Q: What does r²SCAN give for half-Heusler BiLuNi (space group F-43m)?
A: The ΔE(VB1–VB2) is 0.00 eV.

Task: estimate the r²SCAN+rVV10 result for C<sub>15</sub>H<sub>18</sub>O<sub>2</sub>S (space group P2<sub>1</sub>).
Answer: ΔE(VB1–VB2) 0.09 eV

Q: What does r²SCAN+rVV10 give for Ba<sub>4</sub>BiOSb (space group Cmcm)?
A: The ΔE(VB1–VB2) is 0.00 eV.

Task: estimate the r²SCAN+rVV10 result for K2CuAuBr6 (space group I4/mmm).
Answer: ΔE(VB1–VB2) 0.82 eV

Task: estimate the r²SCAN result for FrO<sub>8</sub>Se<sub>2</sub>Sm (space group P-3).
Answer: ΔE(VB1–VB2) 0.00 eV

Q: What does r²SCAN+rVV10 give for CaCd<sub>3</sub>Cl<sub>12</sub>Rb<sub>4</sub> (space group Im-3m)?
A: The ΔE(VB1–VB2) is 0.24 eV.

Q: What does r²SCAN+rVV10 give for Br<sub>6</sub>Cs<sub>2</sub>KY (space group P2<sub>1</sub>/c)?
A: The ΔE(VB1–VB2) is 0.00 eV.

Task: estimate the r²SCAN+rVV10 result for Ag<sub>3</sub>CsK<sub>2</sub>Sb<sub>2</sub> (space group R-3m).
Answer: ΔE(VB1–VB2) 0.00 eV

Q: What does r²SCAN give for phenakite-type Li<sub>2</sub>O<sub>4</sub>Se?
A: The ΔE(VB1–VB2) is 0.00 eV.

Task: estimate the r²SCAN result for N<sub>2</sub>SrZr (space group R-3m).
Answer: ΔE(VB1–VB2) 0.00 eV

Q: What does r²SCAN+rVV10 give for C<sub>18</sub>H<sub>16</sub> (space group P2<sub>1</sub>/c)?
A: The ΔE(VB1–VB2) is 0.00 eV.

Q: What does r²SCAN give for AsFeP (space group P2/m)?
A: The ΔE(VB1–VB2) is 0.12 eV.

Q: What does r²SCAN give for N<sub>2</sub>O<sub>3</sub>Ti<sub>3</sub> (space group Cmcm)?
A: The ΔE(VB1–VB2) is 0.35 eV.

Task: estimate the r²SCAN result for IKO<sub>3</sub> (space group R3).
Answer: ΔE(VB1–VB2) 0.58 eV

Q: What does r²SCAN+rVV10 give for C<sub>2</sub>H<sub>12</sub>F<sub>6</sub>N<sub>2</sub>Si (space group C2/c)?
A: The ΔE(VB1–VB2) is 0.00 eV.

Task: estimate the r²SCAN+rVV10 result for Mo<sub>2</sub>Se<sub>3</sub>Te (space group P3m1).
Answer: ΔE(VB1–VB2) 0.39 eV

Task: estimate the r²SCAN+rVV10 result for C<sub>14</sub>H<sub>8</sub>N<sub>4</sub>S<sub>2</sub> (space group P2<sub>1</sub>/c).
Answer: ΔE(VB1–VB2) 0.00 eV

Task: estimate the r²SCAN+rVV10 result for PtI2Cl2 (space group Cmmm).
Answer: ΔE(VB1–VB2) 0.64 eV

Q: What does r²SCAN give for P<sub>6</sub>Pd<sub>4</sub>Sr (space group C2/c)?
A: The ΔE(VB1–VB2) is 0.12 eV.

Task: estimate the r²SCAN result for Sr3CaTc2N6 (space group P-3m1).
Answer: ΔE(VB1–VB2) 0.66 eV

Task: estimate the r²SCAN+rVV10 result for C<sub>7</sub>H<sub>8</sub>N<sub>2</sub>OS<sub>2</sub> (space group P-1).
Answer: ΔE(VB1–VB2) 0.04 eV

Task: estimate the r²SCAN result for chalcopyrite As<sub>2</sub>CdSi.
Answer: ΔE(VB1–VB2) 0.21 eV

Task: estimate the r²SCAN result for BH<sub>6</sub>Rb<sub>3</sub> (space group Cmc2<sub>1</sub>).
Answer: ΔE(VB1–VB2) 0.01 eV

Q: What does r²SCAN give for Hg<sub>2</sub>Na<sub>2</sub>O<sub>6</sub>Po (space group C2/m)?
A: The ΔE(VB1–VB2) is 0.00 eV.